Calculated properties

r²SCAN+rVV10 gives NaCaPaS4 (Imma) a Ca NQCC (absolute value) of 1.47 MHz, a highest NQR transition frequency for Ca of 0.294 MHz, an electric field gradient V$_{zz}$ at Pa of 26.7 ×10²¹ V/m² and a η of the EFG at Pa of 0.72. r²SCAN gives GaIn$_3$Au$_{12}$ (P4/mmm, No. 123) a formation energy of -0.1 eV atom⁻¹. r²SCAN predicts that KTbSe$_2$O$_8$ (P$\bar{3}$, No. 147) has an electric field gradient V$_{zz}$ at K of 0.097 ×10²¹ V/m², a η of the EFG at K of 0.00, a K NQCC (absolute value) of 0.141 MHz, a highest NQR transition frequency for K of 0.070 MHz, an electric field gradient V$_{zz}$ at Se of -7.22 ×10²¹ V/m² and a η of the EFG at Se of 0.00. HSE06 gives CuK$_2$RbCsAs$_2$ (R3m, No. 160) a cell volume per atom of 40 Å³/atom. r²SCAN gives Cu$_4$PtSi (C2/m, No. 12) a resistivity–mean free path product along the worst axis of 12.4 ×10⁻¹⁶ Ω m². DD-RSH-CAM gives interstitial Ta (Ta$_{i}$) in orthorhombic lanthanum tantalate (remark: The perfect crystal gains by a distortion that a defect or a carrier set off in another calculation, so it is probably unstable at 0 K, and these numbers are for the undistorted form) a 0–0 transition energy for hole capture starting from charge state +4 of 4.94 eV, an E$_{rel}$ (h⁺ capture at q = +4) of 0.98 eV, a luminescence band maximum for radiative capture of a hole by the defect with charge +4 of 3.95 eV and an emission bandwidth at 300 K for hole capture by a center of charge +4 of 0.67 eV. the study of a defect in HSE06 (in r²SCAN+rVV10's lattice) predicts that interstitial Ni (Ni$_{i}$) in Sb$_{16}$Se$_{21}$S$_3$ (P$\bar{1}$, No. 2) has a depth of the defect donor level from the conduction band edge (HSE06 hybrid functional) of 0.25 eV and a deepest defect level from the nearest band edge (HSE06) of 0.74 eV. r²SCAN gives SnGa$_3$Mg (Pmmn, No. 59) an electric field gradient V$_{zz}$ at Mg of 0.93 ×10²¹ V/m², a η of the EFG at Mg of 0.61, a Mg NQCC (absolute value) of 4.47 MHz, a highest NQR transition frequency for Mg of 1.26 MHz, an electric field gradient V$_{zz}$ at Sn of -2.60 ×10²¹ V/m² and a η of the EFG at Sn of 0.08. r²SCAN with HSE06 band edges gives Sm at the Sr position (SmSr) in SrSiN$_2$ (P2$_1$/c, No. 14) a N$_{unpaired}$ (excluding 4f, q = +1) of 0.00, a N$_{unpaired}$ (excluding 4f, q = 0) of 1 and a N$_{unpaired}$ (excluding 4f, q = -1) of 0.00. r²SCAN gives Cu$_4$Ni$_5$CoLa$_2$ (Cmmm, No. 65) a near-E$_F$ spin polarization of -20.66 %, a largest single-site spin moment (m$_{max}$) of 1.787 μ_B and a formation energy referenced to the P6/mmm phases of LaNi$_3$Cu$_2$ and LaCo$_3$Cu$_2$ of 7.340 meV atom⁻¹. AM05 gives S at the O position (SO) (site 4 of 4) in Sr$_4$Ba$_3$O$_7$ (Immm, No. 71) (1/14 substitution) (remark: doubtful: it includes the strain energy of another functional's geometry) a substitution energy of 2.0 eV. r²SCAN predicts that the Al$_2$Ga$_3$N$_2$P$_3$ (100) surface (I$\bar{4}$m2, No. 119) (3.6 Å thick film) (remark: doubtful: the cells may differ in a second way, such as a distortion that only some of them made, so their differences needn't come from the stated change) has a surface energy per unit area of 0.7 J m-2. HSE06+D3(BJ) predicts that Nb$_2$Sn$_2$PtS$_{10}$ (P$\bar{3}$m1, No. 164) (pressurized to 2 GPa) has a theoretical energy band gap of 0.0 eV. r²SCAN predicts that MgNiIrAl (F-43m) has a density of states at the Fermi level of 0.37 per eV per atom. r²SCAN predicts that In$_3$Sc$_7$N$_2$ (Cmmm, No. 65) has an avg. Bader charge (Sc) of 1.45 e, an avg. Bader charge (In) of -2.01 e and an avg. Bader charge (N) of -2.07 e. r²SCAN+rVV10 gives InGa3Sb4 (P-43m) a one-dimensional rms displacement of In atoms at 298 K of 0.114 Å, a one-dimensional rms displacement of Ga atoms at 298 K of 0.111 Å and a one-dimensional rms displacement of Sb atoms at 298 K of 0.102 Å.